Formula  Space group  System  Theory  Remark  Result
tetragonal AgCu3Ga4Y2  P-4m2  -  DFT (r2SCAN)  -  optical reflectivity R at 450 nm 49 %; optical reflectivity R at 550 nm 51 %; optical reflectivity R at 633 nm 68 %; optical reflectivity R at 650 nm 69 %
tetragonal CaPt3Y4  I4/mcm  hydrogen in an interstitial position  DFT (r2SCAN)  -  binding energy of a single interstitial H atom 0.98 eV; V(host + one H atom) − V(host) -0.2 Å^3; H-induced change in net cell magnetic moment (one atom added) 0.00 μB
trigonal O6Sc2W  P321  -  r²SCANh, of the electrons alone, at long wavelengths  -  Δn 0.084; refractive index 2.146
CuGeIrS4  Imma  -  r²SCAN shifted to the HSE06 gap  -  calculated onset–gap separation (E_onset − E_gap) 0.22 eV; optical absorption edge at 10 μm⁻¹ (direct transitions only) 2.29 eV; absorption coefficient at 589 nm from direct transitions 8.0 per μm; limiting efficiency of a 0.5-micrometre-thick solar cell based on the direct absorption spectrum 25.8 %
monoclinic C30H18F12N6P2RhS6  C2/m  -  r²SCAN+rVV10  -  magnetisation μ0M 0.014 T
Mg8NiGa2  C2/m  -  DFT (r2SCAN)  -  Vzz at the Ni nucleus -1.60 ×10²¹ V/m²; asymmetry parameter η of the Ni EFG tensor 0.43; Ni quadrupolar coupling constant CQ (absolute value) 6.25 MHz; highest nuclear quadrupole resonance frequency of nickel 3.22 MHz; Vzz at the Ga nucleus 2.89 ×10²¹ V/m²; asymmetry parameter η of the Ga EFG tensor 0.77
trigonal AlF6InSr  P312  -  rMS-RPBEl  -  calculated direct band gap 4.933 eV
tetragonal AsTeTh  P4/nmm  -  r²SCAN+rVV10  -  K0 82 GPa
rhombohedral gadolinium scandium oxide (GdScO3)  R-3c  -  DFT (r2SCAN)  -  mean atoms-in-molecules (AIM) charge on Gd 2.13 e; mean atoms-in-molecules (AIM) charge on Sc 2.08 e; mean atoms-in-molecules (AIM) charge on O -1.40 e
monoclinic Br8Fe2La  Cm  -  r²SCAN+U+rVV10 shifted to the HSE06 gap  -  static refractive index n(0) 1.97; electronic part of the relative permittivity (εel) 3.89; optical constant n at 589 nm 2.20; birefringence Δn at long wavelengths 0.116; birefringence at 589 nm 0.171; optical absorption edge at 1 μm⁻¹ (direct transitions only) 1.77 eV
cubic BaO3Ta  Pm-3m  -  r²SCANh  -  D_calc 8.93 g/cm^3; E_hull (compound itself excluded from the hull) 60 meV per atom
Na2UW2O10  P-1  -  r²SCAN + SOC  -  Eg (r2SCAN+SOC) 2.07 eV
orthorhombic Ba6Ga2Zn  Immm  -  DFT (r2SCAN)  -  mean atoms-in-molecules (AIM) charge on Ba 0.82 e; mean atoms-in-molecules (AIM) charge on Zn -1.65 e; mean atoms-in-molecules (AIM) charge on Ga -1.55 e
cubic Al12Mo  Im-3  -  DFT (r2SCAN)  -  dω_max/dP 5.5 cm-1/GPa; mode gamma of the highest-energy phonon 1.36; lowest mode Grüneisen parameter γi, excluding modes below 50 cm-1 -0.1; B0 95 GPa
rhombohedral AlSeSi  R-3m  -  r²SCAN+rVV10  -  single-axis rms displacement u_rms (Al, 0 K) 0.053 angstrom; single-axis rms displacement u_rms (Si, 0 K) 0.051 angstrom; single-axis rms displacement u_rms (Se, 0 K) 0.044 angstrom
rhombohedral CdS7Zn6  R3m  shear strain of +5.4% between the [11-20] and [0001] directions  PET-OMat-S (machine-learned potential)  -  E_strain 5.071 meV per atom; σ_shear 1.397 GPa
Cu5InGe  P4/mmm  -  DFT (r2SCAN)  -  free-carrier plasma frequency 7.70 eV; rms band velocity at the Fermi level 10.2 ×10⁵ m/s; interconnect figure of merit ρλ 8.71 ×10⁻¹⁶ Ω m²; ħω_p,min 7.05 eV; ωp,max 8.00 eV; product of resistivity and electron mean free path along the most favourable axis 8.06 ×10⁻¹⁶ Ω m²
tetragonal AuHf5Pt4  P4/mmm  -  PET-OMat-S (machine-learned potential)  -  single-crystal elastic constant C44 34.48 GPa; ν_VRH 0.425
monoclinic As2KRbS4  C2  -  r²SCAN+rVV10  -  K quadrupolar coupling constant CQ (absolute value) 2.13 MHz; highest nuclear quadrupole resonance frequency of potassium 1.08 MHz
cubic GaPtRhZn  F-43m  -  DFT (r2SCAN)  -  formation enthalpy -0.64 eV atom⁻¹
trigonal Al2GaN4Sc  P3m1  -1.5% uniaxial deformation along [0001], cell otherwise fixed  DFT (r2SCAN)  -  E_strain 2.805 meV per atom; uniaxial stress σ (positive in tension) -4.837 GPa
tetragonal CrN5Nb2Ta2(110) surface  I4mm  4.3 Å thick film  r²SCAN+rVV10  not the ground state  magnetic moment 0.23 Bohr magnetons per atom
monoclinic Ba8In2Zn  C2/m  -  DFT (r2SCAN)  -  elastic modulus c44 11.6 GPa; elastic modulus c55 6.6 GPa; elastic modulus c66 12.3 GPa; elastic modulus c15 -2.1 GPa; elastic modulus c25 0.9 GPa; elastic modulus c35 -1.2 GPa
orthorhombic SSeSi  Cmmm  -  r²SCAN+rVV10 and r²SCAN  -  Frohlich constant for electrons 0.332; electron polaron stabilization energy 19 meV; electron polaron effective mass 0.33 m_0; hole Fröhlich parameter αh 0.716; E_bind of the hole polaron 42 meV; average energy of the polar longitudinal-optic modes 55 meV
monoclinic Ce2PbRb2S6  C2/m  -  r²SCAN+rVV10 shifted to the HSE06 gap  -  calculated onset–gap separation (E_onset − E_gap) 0.19 eV; optical absorption edge at 10 μm⁻¹ (direct transitions only) 2.59 eV; absorption coefficient at 589 nm from direct transitions 1.8 per μm; limiting efficiency of a 0.5-micrometre-thick solar cell based on the direct absorption spectrum 18.2 %
cubic Au3Pr3Sb4  I-43d  -  r²SCAN+rVV10  without LO-TO splitting  ω_max(Γ) 159 cm-1
monoclinic Br4GaK2Na  P2/m  -  r²SCAN+rVV10  -  density-of-states mass of conduction electrons 0.76 m_0; effective conduction band density of states (300 K) 1.7e+19 per cm³; spacing of the two lowest CBs 0.90 eV; hole effective mass 3.2 m_0; mdh* 6.1 m_0; effective density of states in the valence band at 300 K 3.7e+20 per cm³
rhombohedral AlAs3Ga3Sb  R3m  -  hybrid DFT (HSE06)  -  CBM effective mass 0.07 m_0
hexagonal BSV2  P63/mmc  -  DFT (PBEsol)  -  mean atomic volume 11.2 Å^3/atom
orthorhombic CoIrRh2  Pmmm  -  DFT (r2SCAN)  -  product of resistivity and electron mean free path along the least favourable axis 10.1 ×10⁻¹⁶ Ω m²
orthorhombic lead(II) zirconate (PbZrO3)  Pbam  chlorine in an interstitial position  r²SCAN, against HSE06's band edges  -  donor level below the CBM 2.59 eV; acceptor ionization energy 1.27 eV; deepest defect level measured from the nearest band edge 1.27 eV
orthorhombic CaInZn2(001) surface  Pmma  top layer In, then Ca  DFT (r2SCAN)  -  mean in-plane tensile surface stress 0.8 N/m